Calculated properties

CuMn2(PO4)2 in P-1, No. 2, temp. 600 K by r²SCAN+U -> cubic anharmonic force as a percentage of the harmonic force at classical thermal displacements 20, Γ_4ph as a percentage of Γ_total for heat-carrying phonons 15, 100 × κC/(κP + κC) 13